Calculated properties

Task: estimate the r2SCAN meta-GGA result for CaLa12In3 in P4/mmm.
Answer: magnetic moment per formula unit 0.24 μB

Q: What does r2SCAN meta-GGA give for MoTi₂Zr in Fm3̄m?
A: The net magnetic moment is 2.58 μB per formula unit.